First-principles data

Sr2Rh3CuGa4 [P-4m2] | DFT (r2SCAN) | unscreened plasma energy of free electrons 4.35 eV | least unscreened plasma energy over polarisations 3.18 eV | lowest plasmon 12.74 eV | plasmonic quality −ε1/ε2 at 633 nm 0.57 | sunlight absorbed by an opaque piece 34 % | daylight through a 10 nm film 33 %
hexagonal SnFe$_3$Ta$_2$ [P6$_3$/mmc] | DFT (r2SCAN) | unscreened plasma energy of free electrons 1.87 eV | least unscreened plasma energy over polarisations 1.81 eV | lowest plasmon 19.02 eV | sunlight absorbed by an opaque piece 42 % | daylight through a 10 nm film 21 % | width of hyperbolic range 0.00 eV
Ti3Mo2Pd [P4/mmm] | DFT (r2SCAN) | unscreened plasma energy of free electrons 4.73 eV | least unscreened plasma energy over polarisations 3.70 eV | lowest plasmon 10.75 eV | plasmonic quality −ε1/ε2 at 633 nm 0.21 | sunlight absorbed by an opaque piece 35 % | daylight through a 10 nm film 20 %
orthorhombic Zn$_4$RuMg [Immm] | DFT (r2SCAN) | unscreened plasma energy of free electrons 4.25 eV | least unscreened plasma energy over polarisations 3.02 eV | lowest plasmon 14.31 eV | sunlight absorbed by an opaque piece 49 % | daylight through a 10 nm film 24 % | width of hyperbolic range 0.00 eV